Calculated properties

* RuGa<sub>2</sub> (space group Fddd): r2SCAN magnetic moment per formula unit 0.00 μB
* BaLaAgTe3 (space group Cmcm): r2SCAN magnetic moment per formula unit 0.00 μB
* Ag<sub>2</sub>VCl<sub>5</sub> (space group Imm2): r²SCAN+U+rVV10 magnetic moment per formula unit 0.00 μB
* La<sub>2</sub>N<sub>3</sub>H<sub>3</sub> (space group C2/m): r2SCAN magnetic moment per formula unit 0.00 μB